Calculated properties

r²SCAN+U+rVV10 gives CsV₂I₈ (space group P1̄, triclinic) a unit cell volume of 463.6 Å³ and a number of formula units Z of 1.

rVV10 gives Hg2SeS (space group P1) a unit cell volume of 316.6 Å³ and a number of formula units Z of 3.

r2SCAN gives La₄Zn₃Si₅ (space group P6̄m2, hexagonal) a unit cell volume (12 atoms) of 267.0 Å³.

r²SCAN+rVV10 predicts that NbVMo3 (space group Cmcm) has a unit cell volume of 308.0 Å³ and a number of atoms in the cell of 20.

rev-vdW-DF2 predicts that MgPbSn₂Te₄ (space group P2/m, monoclinic) has a unit cell volume (8 atoms) of 262.5 Å³.

r²SCAN+rVV10 gives CsTaWN4 (space group P-3m1) a unit cell volume of 613.8 Å³, a number of atoms in the cell of 28 and a volume per atom of 21.92 Å³.

PBEsol gives Y5Ta2O12 (space group C2/m) a unit cell volume of 501.5 Å³ and a number of atoms in the cell of 38.

PBE gives dipotassium tetrafluorozincate (space group I4/mmm, tetragonal) a unit cell volume of 227.4 Å³ and a number of atoms in the cell of 14.

HISS+SOC predicts that CdHg₅S₂Se₄ (space group P1, triclinic) has a unit cell volume (Z = 1) of 327.8 Å³.

r²SCAN+rVV10 predicts that PbCdZn₄BeIn₈Se₂₀ (space group I4̄, tetragonal) has a unit cell volume of 1857 Å³ and a number of atoms in the cell of 70.

r2SCAN predicts that AgB₃O₅ (space group P6̄2c, hexagonal) has a unit cell volume of 694.4 Å³, a number of formula units Z of 6 and a volume per atom of 12.86 Å³.

PET-OMAD-S (machine-learned potential) gives CaMg₇ (space group P6̄m2, hexagonal) a unit cell volume (Z = 1) of 195.4 Å³.

r2SCAN gives MnScGaS₄ (space group Pnma, orthorhombic) a unit cell volume (Z = 4) of 579.6 Å³.

r2SCAN predicts that C₆H₅N₃ (space group Pna2₁, orthorhombic) has a unit cell volume (56 atoms) of 600.9 Å³.

PET-MAD-S 1.6 (machine-learned potential) gives Nb2Si3C5 (space group R3m) a unit cell volume (hexagonal axes, Z = 3) of 355.8 Å³ and a volume per atom of 11.86 Å³.

PBE gives NaBiF₂Br₂ (space group P4mm, tetragonal) a unit cell volume (Z = 1) of 121.4 Å³.

rev-vdW-DF2 predicts that Ti₂Mo (space group Cmcm, orthorhombic) has a unit cell volume of 194.6 Å³, a number of atoms in the cell of 12 and a volume per atom of 16.21 Å³.

PBEsol predicts that Mn₂CrO₄ (space group C2/c, monoclinic) has a unit cell volume of 293.8 Å³, a number of atoms in the cell of 28 and a volume per atom of 10.49 Å³.

PBEsol predicts that Hf₅Si (space group R32, rhombohedral) has a unit cell volume (hexagonal axes) of 360.6 Å³, a number of atoms in the cell of 18 and a volume per atom of 20.03 Å³.

r2SCAN gives HfMoWN3 (space group Imm2) a unit cell volume (Z = 2) of 134.0 Å³.

r2SCAN predicts that RbSrNbO₄ (space group P2₁/m, monoclinic) has a unit cell volume of 296.0 Å³, a number of formula units Z of 2 and a volume per atom of 21.14 Å³.

r2SCAN predicts that KMgP₇ (space group P2₁2₁2₁, orthorhombic) has a unit cell volume (Z = 4) of 945.0 Å³.

PBE gives EuRuAl2 (space group Cmcm) a unit cell volume of 324.6 Å³ and a number of formula units Z of 4.

PBE+U predicts that PrFe2F8 (space group Fmm2) has a unit cell volume (44 atoms) of 595.8 Å³.

r²SCAN+rVV10 gives Ca₂(O₂)F₂ (space group P6₃/mmc, hexagonal) a unit cell volume of 162.1 Å³ and a number of formula units Z of 2.

SevenNet-0 (machine-learned potential) gives Mg₂BeBN₃ (space group P6₃/mmc, hexagonal) a unit cell volume (Z = 2) of 152.2 Å³.

vdW-DF3-opt1 gives Ti₂Pt₂NiCuZn₂ (space group P4̄m2, tetragonal) a unit cell volume of 110.2 Å³, a number of atoms in the cell of 8 and a volume per atom of 13.78 Å³.

r2SCAN gives Ti₂RhPd (space group P4/mmm, tetragonal) a unit cell volume of 60.28 Å³, a number of atoms in the cell of 4 and a volume per atom of 15.07 Å³.

r2SCAN predicts that Ba₃B₂ (space group C2/m, monoclinic) has a unit cell volume (Z = 16) of 3150 Å³.

PET-OMAD-S (machine-learned potential) gives AgBr (space group Cmcm) a unit cell volume (Z = 4) of 174.8 Å³ and a volume per atom of 21.85 Å³.

PBE gives Ga₂NP (space group R3m, rhombohedral) a unit cell volume (hexagonal axes) of 196.8 Å³, a number of atoms in the cell of 12 and a volume per atom of 16.40 Å³.

r²SCAN+U+rVV10 predicts that Mn₃PdO₈ (space group R3̄m, rhombohedral) has a unit cell volume (hexagonal axes, 36 atoms) of 385.9 Å³.